First-principles data

| Formula | Symmetry | Case | lab value | Method | Remark | Result |
|---|---|---|---|---|---|---|
| Ba3CeZrS6 | R-3c | - | - | r²SCAN+rVV10 shifted to the HSE06 gap | - | calculated offset of the absorption onset above the band gap 0.04 eV; photon energy hν at the 10 per micron onset of direct absorption 0.84 eV; ideal solar cell efficiency η (thickness L = 0.5 μm, direct absorption) 24.1 % |
| SiBCNH3Cl5 | P21/m | - | - | r²SCAN+rVV10 | - | pressure coefficient of the band gap dE_g/dP -106 meV/GPa; calculated hydrostatic deformation potential of the gap (dE_g/dlnV) 1.08 eV; calculated volume deformation potential of the minimum direct band gap 0.43 eV; bulk modulus (K) 10.2 GPa |
| wurtzite-derived Mg2SbN3 | Cmc21 | Mg vacancy, in equilibrium with the phases into which the crystal would decompose | - | r²SCAN with HSE06 band edges | further charges may be stable | defect formation energy with EF halfway between the VBM and CBM 3.89 eV |
| MgSn2ZnO4 | Pm | neutral O vacancy (site 1 of 4), 32-atom cell, from the pure elements | - | MACE-MPA-0+D3(BJ) (machine-learned potential) | - | ΔEf 4.2 eV |
| CdGeN2 | Pna21 | holes | - | r²SCAN+SOC | - | thermopower S with 1e+18 carriers/cm³ at 300 K 714 μV K⁻¹; thermopower S with 1e+19 carriers/cm³ at 300 K 516 μV K⁻¹; thermopower S with 1e+20 carriers/cm³ at 300 K 322 μV K⁻¹; thermopower S with 1e+21 carriers/cm³ at 300 K 151 μV K⁻¹ |
| WSe2 | R-3m | - | WSe2 (P63/mmc): density = 9.2 g/cm³ | r²SCAN+rVV10 | - | unit cell dimension a 3.296 angstrom; unit-cell edge length c 19.49 angstrom; crystal density 9.287 g/cc; mean nearest-neighbor separation 2.545 angstrom; average nearest-neighbor distance around W (CN = 6) 2.545 angstrom |
| LaCu2O4 | C2/c | at 300 K | - | r2SCAN meta-GGA | - | wavenumber below which vibrational modes carry 50% of the heat current 61 1/cm; wavenumber below which vibrational modes carry 90% of the heat current 148 1/cm |
| KAgCO3 | Ibca | Ga_C center, 1/4 substitution | - | DFT (PBEsol) | - | energy of substitution 2.5 eV |
| antifluorite K2PtCl6 | Fm-3m | Sr on K's site | - | r²SCAN+rVV10 with HSE06 band edges | further charges may be stable | photoluminescence linewidth at 300 K for recombination of a valence-band hole with the defect in charge state 0 0.55 eV |
| MgZnSiO4 | Cmc21 | - | - | OFR2 | doubtful: the cell and its end members may not have kept one structure | mixing enthalpy with respect to Cmc21 Mg2SiO4 and Cmc21 Zn2SiO4 0.914 meV/atom |
| Sc2Co2Ni15 | R-3m | - | - | r2SCAN meta-GGA | - | Sc-3d N(EF) per eV per Sc atom 0.32; Co-3d N(EF) per eV per Co atom 1.18; Ni-3d N(EF) per eV per Ni atom 0.90 |
| ordered Ba0.5Ca0.5Mo2O4 | Amm2 | ε_[001] = +1.2%, uniaxial | - | HSE06 hybrid DFT | - | calculated bandgap 0.0 eV |